Simulation summary

monoclinic In2ScYN4 (space group P21/m), substitutional lanthanum on the yttrium site, substituted fraction x = 1/4 by WC (remark: doubtful: it includes the strain energy of another functional's geometry) => substitution energy 1.4 eV
AlB2-type scandium diboride, substitutional carbon on the boron site, substituted fraction x = 1/16 by r2SCAN meta-GGA => substitution energy 0.5 eV
triclinic Ni5Nb3Sb5 (space group P1), substitutional titanium on the niobium site (site 1 of 2), substituted fraction x = 1/6 by MS-B86bl (remark: doubtful: it includes the strain energy of another functional's geometry) => substitution energy -0.4 eV
orthorhombic AlY3C3 (space group Pmma), substitutional cadmium on the aluminum site, substituted fraction x = 1/4 by r2SCAN+SOC (remark: doubtful: it includes the strain energy of another functional's geometry) => substitution energy 0.6 eV
orthorhombic HgAg2SiS4 (space group Pmn21), substitutional copper on the mercury site, substituted fraction x = 1/4 by r2SCAN+D3(BJ)-ATM => substitution energy 0.3 eV
cubic Ta2NaKO6 (space group Fm-3m), substitutional lead on the sodium site, substituted fraction x = 1/4 by MACE-MPA-0+D3(BJ) (machine-learned potential) => substitution energy 1.7 eV
delta-SnAu, substitutional chromium on the gold site, substituted fraction x = 1/16 by r2SCAN+rVV10 (remark: doubtful: it includes the strain energy of another functional's geometry) => substitution energy 0.6 eV
rhombohedral ZnSc4MgO8 (space group R3m), substitutional lithium on the zinc site, substituted fraction x = 1/4 by r2SCAN meta-GGA => substitution energy 1.6 eV